1. CaZnOS [P63mc], S vacancy: r2SCAN with HSE06 band edges PL FWHM (300 K, electron capture, initial charge +2) 0.56 eV
2. ZnTa2O6 [#60], substitutional nitrogen on the oxygen site (N_O), site 8d at 0.24 0.21 0.07: r2SCAN with HSE06 band edges PL FWHM (300 K, electron capture, initial charge 0) 0.73 eV